Calculated properties

DFT-HSE06 gives rhombohedral Li₂MnV₃O₈ [R3, no. 146] a unit cell volume (hexagonal axes, 42 atoms) of 433.9 Å³ and a volume per atom of 10.33 Å³.